DFT results

* TiCoIrGe (I-4m2): r²SCAN shear modulus 82.7 GPa, Young's modulus of elasticity 222 GPa, Poisson's ratio 0.34, D_calc 11.6 g/cm3, bulk modulus B 233 GPa, AU 1.4
* SnPd2Ba (Pmmn, orthorhombic): r²SCAN shear modulus 17.8 GPa, Young's modulus of elasticity 48.1 GPa, Poisson's ratio 0.35, D_calc 7.50 g/cm3, bulk modulus B 52.0 GPa, AU 1.4
* Al7AgBa2 (P-4m2, tetragonal): r²SCAN shear modulus 32.0 GPa, Young's modulus of elasticity 80.4 GPa, Poisson's ratio 0.26, D_calc 4.02 g/cm3, bulk modulus B 54.6 GPa, AU 0.22
* ZnMg11La (C2/m, monoclinic): r²SCAN shear modulus 32.0 GPa, Young's modulus of elasticity 76.8 GPa, Poisson's ratio 0.20, D_calc 2.60 g/cm3, bulk modulus B 42.4 GPa, AU 0.17
* Rh2Ni6Co (C2/m, monoclinic): r²SCAN shear modulus 100 GPa, Young's modulus of elasticity 262 GPa, Poisson's ratio 0.30, D_calc 9.97 g/cm3, bulk modulus B 223 GPa, AU 1.2
* Pb2In4Hg2Mn (P2/m, monoclinic): r²SCAN shear modulus 14 GPa, Young's modulus of elasticity 38 GPa
* SnHf2N MAX phase (P63/mmc, hexagonal): GGA-PBEsol shear modulus 86 GPa, Young's modulus of elasticity 219 GPa
* In2Zn9Y3 (Immm, orthorhombic): r²SCAN shear modulus 45.1 GPa, Young's modulus of elasticity 114 GPa, Poisson's ratio 0.26, D_calc 6.84 g/cm3, bulk modulus B 78.8 GPa, AU 1.2
* Bi2Ti2EuO (P4/mmm, tetragonal): r²SCAN shear modulus 25.4 GPa, Young's modulus of elasticity 68 GPa
* Bi3InPt4 (P-6m2, hexagonal): r²SCAN shear modulus 36 GPa, Young's modulus of elasticity 98 GPa
* Tl2TeO6 (P2/c, monoclinic): r2SCAN+rVV10 shear modulus 41 GPa, Young's modulus of elasticity 110 GPa
* beta1-Mg3Nd: r²SCAN shear modulus 30.1 GPa, Young's modulus of elasticity 72.4 GPa, Poisson's ratio 0.20, D_calc 3.56 g/cm3, bulk modulus B 40.7 GPa, AU 1.0
* Ni4Mg2SiO8 (I4/mmm, tetragonal): r2SCAN+U shear modulus 111 GPa, Young's modulus of elasticity 278 GPa
* CuMnZr4 (P4/mmm, tetragonal): r²SCAN shear modulus 43 GPa, Young's modulus of elasticity 112 GPa
* GaPt5 (C2/m, monoclinic): r²SCAN shear modulus 49.1 GPa, Young's modulus of elasticity 138 GPa, Poisson's ratio 0.41, D_calc 19.2 g/cm3, bulk modulus B 247 GPa, AU 1.2
* BaS4O13 (C2/c): r²SCAN shear modulus 12.5 GPa, Young's modulus of elasticity 31.4 GPa, Poisson's ratio 0.26, D_calc 2.99 g/cm3, bulk modulus B 19.6 GPa, AU 1.5
* K3AgS2 (R-3c): r2SCAN+rVV10 shear modulus 9.3 GPa, Young's modulus of elasticity 24.6 GPa, Poisson's ratio 0.32, D_calc 2.58 g/cm3, bulk modulus B 22.4 GPa, AU 0.49
* CuNi2Ti (Pmmn, orthorhombic): r²SCAN shear modulus 71.3 GPa, Young's modulus of elasticity 191 GPa, Poisson's ratio 0.34, D_calc 8.05 g/cm3, bulk modulus B 194 GPa, AU 0.45
* Pd3Mg2Ca (P4/mmm, tetragonal): r²SCAN shear modulus 20.6 GPa, Young's modulus of elasticity 57.1 GPa, Poisson's ratio 0.39, D_calc 6.43 g/cm3, bulk modulus B 83.6 GPa, AU 7.6
* Mg3CH3Br5 (P31m, trigonal): r2SCAN+rVV10 shear modulus 12 GPa, Young's modulus of elasticity 31 GPa
* AlGa2Ir3 (P4/mmm, tetragonal): r²SCAN shear modulus 83.4 GPa, Young's modulus of elasticity 225 GPa, Poisson's ratio 0.35, D_calc 15 g/cm3, bulk modulus B 248 GPa, AU 0.10
* Gd6Cs2N2Te7 (C2/m, monoclinic): r2SCAN+rVV10 shear modulus 16.6 GPa, Young's modulus of elasticity 42.9 GPa, Poisson's ratio 0.30, D_calc 6.26 g/cm3, bulk modulus B 34.0 GPa, AU 0.60
* OsC6N4H8Cl4 (P-1, triclinic): r2SCAN+rVV10 shear modulus 7.5 GPa, Young's modulus of elasticity 19.6 GPa, Poisson's ratio 0.30, D_calc 2.80 g/cm3, bulk modulus B 15.6 GPa, AU 1.9
* Hf8C3N2 (C2/m, monoclinic): r²SCAN shear modulus 106 GPa, Young's modulus of elasticity 267 GPa